iron dibromide (P3̄m1) by rVV10 -> local spin moment on Fe 3.46 μ_B; vs experimental value: ordered moment 4.2 μB (for Fe, 4.2 K)
orthorhombic YFO (Pnma) by LAK -> local spin moment on Fe 3.91 μ_B